Computed values

crystal  space group  method  mean Bader atomic volume of hafnium [Å³]  mean Bader atomic volume of palladium [Å³]  mean Bader atomic volume of gold [Å³]
HfPdAu  P4/nmm  DFT-r2SCAN  12.8  19.0  20.9